Simulation summary

According to r2SCAN+U shifted to the HSE06 gap, silver magnesium cobalt fluoride (Ag2MgCoF6) (space group P21/c, #14) has a refractive index at long wavelengths of 1.63, an electronic permittivity of 2.64, a refractive index at 589 nm of 1.64, a birefringence at long wavelengths of 0.002, a birefringence at 589 nm of 0.002 and a Abbe number of 48.
According to r2SCAN with HSE06 band edges, the Va_O defect in calcium hafnium oxide (Ca2HfO4) (space group Pbam, #55) (at (0.23, 0.04, 0), Wyckoff 4g, synthesis conditions most conducive to this defect) (remark: further charges may be stable) has a formation energy with Fermi level at valence band top (charge +2) of -6.03 eV and a formation energy with Fermi level at valence band top (charge +1) of -2.92 eV.
According to HSE06, potassium sodium yttrium chloride (K2NaYCl6) (space group R-3, #148) (under biaxial strain of +3% in the (0001) plane) has a computed band gap of 6.49 eV.
At the r2SCAN+U level, barium strontium iron oxide (BaSr2FeO5) (space group Immm, #71) (remark: has imaginary modes) shows a most imaginary phonon frequency of -259 cm-1.